Crystal & Space group & Method & Cell volume per atom [Å³/atom] \\
\hline
titanium orthosilicate & I$\bar{4}$, no. 82 & rigid-ion Morse (force field) & 20.0 \\
Al$_{6}$NbTa & Amm2, no. 38 & PET-OMAD-S (machine-learned potential) & 15.6 \\
Sc$_{2}$AuZn$_{4}$NaO$_{8}$ & R$\bar{3}$m, no. 166 & PBEsol & 12.2 \\
RhCrV$_{2}$Ta$_{2}$ & Pm, no. 6 & HSE06 & 14.5 \\